DFT results

- Cs₄Cu₅In₂HfF₂₄ (P1̄, #2): r2SCAN+U magnetic moment 1.00 μB per formula unit
- Cu2HgSiSeS3 (Cm): HSEsol magnetic moment per formula unit 0.00 μB
- NiPtO3 (R-3): DFT-PBE total magnetic moment 0.00 μB per formula unit
- CoNi₃ (R3̄m, #166): DFT-r2SCAN total magnetic moment 4.03 μB/formula unit